Computed values

According to r2SCAN, a F–Ca defect pair (F_i–Ca_Hf) in m-hafnium oxide (remark: Ca_Hf–F_i(-1) can rearrange into a lower defect; the host may rearrange around Ca_Hf–F_i(-1); Ca_Hf–F_i can rearrange into a lower defect; the host may rearrange around Ca_Hf(0); F_i can rearrange into a lower defect) has a binding energy (positive if they attract) (Ca_Hf(0) + F_i(-1) → Ca_Hf–F_i(-1)) of 1.90 eV.